DFT results

At the r2SCAN level, Ge5 La2 Pt3 (space group Ibam) shows a net magnetic moment of 0.00 μB per formula unit. According to r2SCAN+rVV10, Cr1 Rb1 Te2 (space group R3m) has a net magnetic moment of 3.0 μB per formula unit. According to r2SCAN, Al9 Co2 K1 (space group P6/mmm) has a net magnetic moment of 0.00 μB per formula unit. According to r2SCAN, Mo6Co5Si7 (space group Cmcm) has a net magnetic moment of 0.00 μB per formula unit. According to r2SCAN, Fe1 Lu2 Mn1 O6 (space group P21/c) has a net magnetic moment of 0.00 μB per formula unit. According to r2SCAN+rVV10, Pd3 Rh1 (space group I4/mmm) has a net magnetic moment of 0.00 μB per formula unit. According to mBEEF, Al6 Cr5 (space group Immm) (remark: not the ground state) has a net magnetic moment of 14.40 μB per formula unit. According to r2SCAN+U, Mg1 Ni2 O4 (space group Cccm) has a net magnetic moment of 0.00 μB per formula unit. According to r2SCAN+rVV10, As1 Ga2 S2 (space group P-3m1) has a net magnetic moment of 0.00 μB per formula unit. According to WC, Co1 Fe4 Ni1 Pd2 (space group I4/mmm) (remark: another spin order may be lower) has a net magnetic moment of 13.77 μB per formula unit. At the r2SCAN+rVV10 level, VSeS (space group R3m) (remark: the magnetic order is undecided) shows a net magnetic moment of 1.00 μB per formula unit. At the r2SCAN level, Cd3 Ru2 Ti2 V3 (space group P4/mmm) (remark: the magnetic order is undecided) shows a net magnetic moment of 0.00 μB per formula unit. At the r2SCAN+U level, Ti15NbO32 (space group P-4m2) shows a net magnetic moment of 0.00 μB per formula unit. At the r2SCAN level, Cu9 K2 S6 (space group Pm) shows a net magnetic moment of 0.00 μB per formula unit. According to PBEsol, Ba3 Gd2 Se6 (space group I4/mmm) (remark: another spin order may be lower) has a net magnetic moment of 14.00 μB per formula unit. At the r2SCAN level, Ba3 Ga2 N4 (space group Pnna) shows a net magnetic moment of 0.00 μB per formula unit. At the r2SCAN level, MgLaFe2Sb2 (space group P-3m1) (remark: another spin order may be lower) shows a net magnetic moment of 5.00 μB per formula unit. At the r2SCAN level, Ag1 Ti2 (space group P63/mmc) (remark: another spin order may be lower) shows a net magnetic moment of 2.47 μB per formula unit. According to r2SCAN+U+rVV10, CoC2O4·4H2O (space group P-1) has a net magnetic moment of 0.00 μB per formula unit. According to PBEsol, HfMo2TiO8 (space group P2/m) (remark: another spin order may be lower) has a net magnetic moment of 3.99 μB per formula unit. According to r2SCAN, Cu1 K1 Mo1 S4 (space group P4/nbm) has a net magnetic moment of 0.00 μB per formula unit. At the r2SCAN+rVV10 level, Cl3 Na1 Sn1 (space group Imm2) shows a net magnetic moment of 0.00 μB per formula unit. At the r2SCAN+U+rVV10 level, Br4 Cs1 Fe1 (space group Pnma) shows a net magnetic moment of 0.00 μB per formula unit. At the r2SCAN level, Y15Zr22N40 (space group R-3m) shows a net magnetic moment of 0.00 μB per formula unit.